Computed values

Sc5Ge2Sb2 [Cmce] by r2SCAN => average net Bader charge per Sc atom 1.50 e, average net Bader charge per Ge atom -1.99 e, average net Bader charge per Sb atom -1.75 e
PrNi9In2 [P4/mbm] by r2SCAN => average net Bader charge per Pr atom 1.53 e, average net Bader charge per Ni atom -0.26 e, average net Bader charge per In atom 0.40 e